Task: estimate the r2SCAN+rVV10 result for Se4Tl3V [I-43m].
Answer: √⟨u²⟩ per Cartesian component for Tl at 0 K 0.053 angstrom, √⟨u²⟩ per Cartesian component for V at 0 K 0.043 angstrom and √⟨u²⟩ per Cartesian component for Se at 0 K 0.051 angstrom

Task: estimate the DFT-r2SCAN result for CaGe2Ru2 [I4/mmm].
Answer: √⟨u²⟩ per Cartesian component for Ca at 0 K 0.054 angstrom, √⟨u²⟩ per Cartesian component for Ru at 0 K 0.034 angstrom and √⟨u²⟩ per Cartesian component for Ge at 0 K 0.038 angstrom

Q: What does r2SCAN+U give for Ba3Fe2O9W [P-3m1]?
A: The √⟨u²⟩ per Cartesian component for Ba at 0 K is 0.034 angstrom, the √⟨u²⟩ per Cartesian component for Fe at 0 K is 0.040 angstrom, the √⟨u²⟩ per Cartesian component for W at 0 K is 0.026 angstrom and the √⟨u²⟩ per Cartesian component for O at 0 K is 0.057 angstrom.

Task: estimate the DFT-r2SCAN result for FeSSb [P21/c].
Answer: √⟨u²⟩ per Cartesian component for Fe at 0 K 0.035 angstrom, √⟨u²⟩ per Cartesian component for Sb at 0 K 0.032 angstrom and √⟨u²⟩ per Cartesian component for S at 0 K 0.042 angstrom